TaTiNdO6 in Pna21, No. 33 by r2SCAN meta-GGA -> ρ 7.05 g/cm3, energy relative to competing phases -17 meV/atom